Calculated properties

When holes in Li3NbO4 (P2/c) is calculated with r2SCAN with spin–orbit coupling, the Seebeck coefficient at 300 K (doping 1e+18 per cm³) is 723 μV/K, the Seebeck coefficient at 300 K (doping 1e+19 per cm³) is 525 μV/K, the Seebeck coefficient at 300 K (doping 1e+20 per cm³) is 327 μV/K and the Seebeck coefficient at 300 K (doping 1e+21 per cm³) is 136 μV/K.